## Cu(100)/TeO<sub>2</sub>(101) stack, coincidence cell 2
r²SCAN+rVV10 results
shortest nearest-neighbour distance across the interface: 2.00 angstrom
interface dipole potential: 0.201 eV

## I4/mcm Ir3Si(001) on Fm-3m NaI(100)
r²SCAN+rVV10 results
shortest nearest-neighbour distance across the interface: 2.66 angstrom
interface dipole potential: 1.95 eV

## NbPd<sub>3</sub>(001)/CaZnF<sub>4</sub>(001) stack
r²SCAN+rVV10 results
shortest nearest-neighbour distance across the interface: 2.02 angstrom
interface dipole potential: -0.30 eV

## P4/mmm FePd(101) on P-3m1 MgAl2C2(0001)
r²SCAN+rVV10 results
shortest nearest-neighbour distance across the interface: 2.11 angstrom
interface dipole potential: 1.37 eV

## ZrTe(10-11)/MgMoN<sub>2</sub>(0001) stack
r²SCAN+rVV10 results
shortest nearest-neighbour distance across the interface: 2.96 angstrom
interface dipole potential: -0.30 eV

## P63/mmc Ru(10-10) on Pm-3m SrZrO3(100)
r²SCAN+rVV10 results
shortest nearest-neighbour distance across the interface: 2.07 angstrom
interface dipole potential: 1.49 eV

## F-43m GaP(100) on Cmcm InPO4(011)
r²SCAN+rVV10 results
shortest nearest-neighbour distance across the interface: 1.96 angstrom

## LuIr<sub>2</sub>(111)/rhombohedral Al<sub>2</sub>O<sub>3</sub>(01-12) stack
r²SCAN+rVV10 results
shortest nearest-neighbour distance across the interface: 2.12 angstrom
interface dipole potential: 0.28 eV

## Ta<sub>2</sub>Se(001)/HgCdTe<sub>2</sub>(001) [zincblende (100)] stack
r²SCAN+rVV10 results
shortest nearest-neighbour distance across the interface: 3.11 angstrom
interface dipole potential: -0.466 eV

## NbP(001)/Bi<sub>2</sub>TeO<sub>6</sub>(010) stack
r²SCAN+rVV10 results
shortest nearest-neighbour distance across the interface: 1.97 angstrom

## Rh(100)/LiF(100) stack
r²SCAN+rVV10 results
shortest nearest-neighbour distance across the interface: 2.50 angstrom
interface dipole potential: 1.89 eV

## Zr(0001)/cubic CdS(111)A stack, coincidence cell 2
r²SCAN+rVV10 results
shortest nearest-neighbour distance across the interface: 2.52 angstrom
interface dipole potential: 0.0420 eV

## Fm-3m ScSb(100) on F-43m GaN(110)
r²SCAN+rVV10 results
shortest nearest-neighbour distance across the interface: 2.14 angstrom
interface dipole potential: -0.138 eV

## Pt(100)/Sr<sub>2</sub>TiO<sub>4</sub>(001) stack, coincidence cell 2
r²SCAN+rVV10 results
shortest nearest-neighbour distance across the interface: 2.10 angstrom
interface dipole potential: 3.56 eV

## I41md NbP(001) on Fd-3m LiZn(100)
r²SCAN+rVV10 results
shortest nearest-neighbour distance across the interface: 2.48 angstrom

## Ag(110)/ThCl<sub>4</sub>(101) stack
r²SCAN+rVV10 results
shortest nearest-neighbour distance across the interface: 2.82 angstrom
interface dipole potential: -0.0710 eV